According to DFT (r2SCAN), orthorhombic ZrTi$_2$Al$_3$ (Cmmm, orthorhombic) has a first-neighbor distance r(Ti–Ti) of 2.76 Å, a first-neighbor distance r(Al–Al) of 2.83 Å and a shortest Zr–Al bond length of 2.91 Å.
At the r2SCAN+rVV10 level, PtTi2Se6 (C2/m) shows a shortest Pt–Se bond length of 2.51 Å and a shortest Ti–Se bond length of 2.54 Å.
At the r2SCAN+rVV10 level, monoclinic Ba$_6$Pd$_2$I$_3$Cl (C2/m, monoclinic) shows a shortest Ba–Pd bond length of 3.15 Å, a shortest Ba–Cl bond length of 3.28 Å and a shortest Ba–I bond length of 3.58 Å.
According to r2SCAN+rVV10, monoclinic C$_{12}$H$_9$ClN$_4$O$_3$ (Cc, monoclinic) has a shortest C–Cl bond length of 1.74 Å.
At the DFT (r2SCAN) level, tetragonal Ba$_2$RuN$_2$ (I4/mmm, tetragonal) shows a shortest Ru–N bond length of 1.81 Å and a shortest Ba–N bond length of 2.92 Å.
According to DFT (r2SCAN), rhombohedral ZnSnAsP (R3m, rhombohedral) has a shortest Zn–P bond length of 2.38 Å, a shortest Sn–P bond length of 2.47 Å and a shortest Zn–As bond length of 2.62 Å.
At the r2SCAN+U level, monoclinic CuHF$_3$ (P2$_1$/c, monoclinic) shows a shortest H–F bond length of 1.04 Å and a shortest Cu–F bond length of 1.91 Å.
According to DFT (r2SCAN), monoclinic Ag$_2$Cu$_2$AsO$_6$ (C2/m, monoclinic) has a shortest As–O bond length of 1.83 Å, a shortest Cu–O bond length of 1.99 Å and a shortest Ag–O bond length of 2.12 Å.
According to DFT (r2SCAN), orthorhombic La$_{11}$Mg$_9$Co$_4$ (Cmmm, orthorhombic) has a shortest Mg–Co bond length of 2.96 Å, a shortest La–Co bond length of 3.00 Å, a first-neighbor distance r(Mg–Mg) of 3.28 Å and a shortest La–Mg bond length of 3.35 Å.
At the r2SCAN+rVV10 level, triclinic C$_{14}$H$_{21}$NO$_2$S (P1, triclinic) shows a shortest H–N bond length of 1.02 Å, a shortest C–H bond length of 1.08 Å, a first-neighbor distance r(C–C) of 1.39 Å and a shortest O–S bond length of 1.44 Å.
At the DFT (r2SCAN) level, tetragonal LiCePO (P4/nmm, tetragonal) shows a shortest Ce–O bond length of 2.32 Å and a shortest Li–P bond length of 2.51 Å.
At the DFT (r2SCAN) level, orthorhombic ZrTiZn$_4$ (Pmmm, orthorhombic) shows a first-neighbor distance r(Zn–Zn) of 2.39 Å, a shortest Ti–Zn bond length of 2.86 Å and a shortest Zr–Zn bond length of 2.92 Å.
According to DFT (r2SCAN), Li3Sc3RhO8 (R-3m) has a shortest Rh–O bond length of 2.02 Å, a shortest Sc–O bond length of 2.09 Å and a shortest Li–O bond length of 2.18 Å.
At the DFT (r2SCAN) level, monoclinic 6H-perovskite Ba$_3$CaIr$_2$O$_9$ shows a shortest Ir–O bond length of 1.92 Å, a shortest Ca–O bond length of 2.24 Å and a shortest Ba–O bond length of 2.93 Å.
At the r2SCAN+rVV10 level, orthorhombic Hg$_3$BrF (Imm2, orthorhombic) shows a shortest Hg–F bond length of 2.38 Å, a first-neighbor distance r(Hg–Hg) of 2.62 Å and a shortest Hg–Br bond length of 2.93 Å.
According to DFT (r2SCAN), orthorhombic SrAu (Cmcm, orthorhombic) has a first-neighbor distance r(Au–Au) of 2.96 Å and a shortest Sr–Au bond length of 3.27 Å.
At the DFT (r2SCAN) level, tetragonal Mn$_4$Co$_3$Rh (I4/mmm, tetragonal) shows a shortest Mn–Co bond length of 2.48 Å and a shortest Mn–Rh bond length of 2.53 Å.
According to DFT (r2SCAN), monoclinic CaWN$_3$ (C2/m, monoclinic) has a first-neighbor distance r(N–N) of 1.33 Å, a shortest W–N bond length of 1.77 Å and a shortest Ca–N bond length of 2.33 Å.
According to r2SCAN+rVV10, RbGeVTe3 (P21/m) has a shortest Ge–Te bond length of 2.64 Å, a shortest V–Te bond length of 2.65 Å and a shortest Rb–Ge bond length of 3.52 Å.
According to DFT (r2SCAN), tetragonal BaNiRuAs$_2$ (I-4m2, tetragonal) has a shortest Ni–As bond length of 2.39 Å, a shortest Ru–As bond length of 2.39 Å and a shortest Ba–As bond length of 3.42 Å.
At the DFT (r2SCAN) level, tetragonal Sc$_4$CoRu (P4/mmm, tetragonal) shows a shortest Sc–Co bond length of 2.72 Å and a shortest Sc–Ru bond length of 2.73 Å.
According to DFT (r2SCAN), orthorhombic NaPdNp$_2$S$_4$ (Cmcm, orthorhombic) has a shortest Pd–S bond length of 2.44 Å, a shortest Np–S bond length of 2.72 Å and a shortest Na–S bond length of 2.96 Å.
At the r2SCAN+rVV10 level, monoclinic C$_{13}$H$_{17}$N$_3$O (Cc, monoclinic) shows a shortest C–H bond length of 1.09 Å, a shortest C–N bond length of 1.16 Å and a shortest C–O bond length of 1.44 Å.
At the DFT (r2SCAN) level, Cd2SiO4 (Fddd) shows a shortest Si–O bond length of 1.64 Å and a shortest Cd–O bond length of 2.20 Å.